calcium hafnium oxide Ca<sub>3</sub>Hf<sub>2</sub>O<sub>7</sub> [Cmc2<sub>1</sub>] | r²SCAN | cell volume: 638.4 Å³ | number of atoms in the cell: 48 | volume per atom: 13.30 Å³
AuPd4 [I4/mmm] | LDA | unit cell volume: 146.7 Å³ | number of atoms in the cell: 10
iron(II) sulfide [R-3m] | r2SCAN+rVV10 | unit cell volume (hexagonal axes): 89.58 Å³ | number of formula units Z: 3
Al5Ga3N4As4 [Cm] | r²SCAN | volume of the unit cell: 532.2 Å³ | number of atoms in the cell: 32
manganese osmium silicide MnOsSi<sub>2</sub> [P2<sub>1</sub>] | PBEsol | cell volume: 97.79 Å³ | number of formula units Z: 2 | volume per atom: 12.22 Å³
CsRh2Se2 [I4/mmm] | r2SCAN+rVV10 | cell volume: 236.6 Å³ | number of atoms in the cell: 10 | volume per atom: 23.66 Å³
Si4GeCSn2 [Pm] | PBEsol | unit-cell volume (8 atoms): 166.5 Å³ | volume per atom: 20.82 Å³
RhSbO4 [I41md] | PBE | unit cell volume: 277.7 Å³ | number of atoms in the cell: 24
LiAl<sub>3</sub>B<sub>2</sub>O<sub>8</sub> [Pmc2<sub>1</sub>] | r²SCAN | unit-cell volume (Z = 2): 226.8 Å³
Ti<sub>3</sub>Cu<sub>7</sub> intermetallic [C2/m] | PBEsol | unit cell volume (20 atoms): 258.6 Å³ | volume per atom: 12.93 Å³
La<sub>3</sub>PdPt<sub>2</sub>Sn<sub>3</sub> intermetallic [P-62m] | r²SCAN | unit cell volume: 215.7 Å³ | number of formula units Z: 1
tungsten molybdenum carbide WMoC [I4<sub>1</sub>md] | PET-OMat-S (machine-learned potential) | conventional cell volume (12 atoms): 151.7 Å³
Ca<sub>2</sub>Au<sub>2</sub>AsSb [P3m1] | MACE-MPA-0 (machine-learned potential) | volume of the conventional unit cell: 145.2 Å³ | number of formula units Z: 1
Ga<sub>5</sub>AlSb<sub>4</sub>As<sub>2</sub> [P3m1] | r²SCAN | unit-cell volume (12 atoms): 327.5 Å³ | volume per atom: 27.30 Å³
Ba2CoN2 [I4/mmm] | r²SCAN (remark: doubtful) | cell volume: 219.9 Å³ | number of atoms in the cell: 10 | volume per atom: 21.99 Å³
tantalum oxyphosphate [Cmcm] | r²SCAN | volume of the conventional unit cell (Z = 4): 415.2 Å³
LiAu3S2 [R-3m] | r2SCAN+rVV10 | unit-cell volume (hexagonal axes): 418.5 Å³ | number of formula units Z: 3
GdAg24AlRh6F48 [P1] | r²SCAN | volume of the unit cell: 1112 Å³ | number of formula units Z: 1
Ti<sub>4</sub>GaO<sub>2</sub>S [P-6m2] | PBEsol | unit-cell volume (8 atoms): 96.92 Å³ | volume per atom: 12.11 Å³
wurtzite aluminum phosphide [P6<sub>3</sub>mc] | MACE-MPA-0+D3(BJ) (machine-learned potential) | volume of the conventional unit cell: 80.94 Å³ | number of formula units Z: 2 | volume per atom: 20.24 Å³
Ge2Sc2Te5 [R3m] | rev-vdW-DF2 | unit cell volume (hexagonal axes, Z = 3): 777.9 Å³
LaRu<sub>2</sub>Si<sub>2</sub>N [I4/mmm] | LDA | unit cell volume: 185.8 Å³ | number of atoms in the cell: 12
IrTeI [P-3] | r2SCAN+D4 | volume of the conventional unit cell (Z = 6): 494.6 Å³
Ni<sub>3</sub>Pt<sub>7</sub> intermetallic [C2/m] | r²SCAN | cell volume: 282.0 Å³ | number of atoms in the cell: 20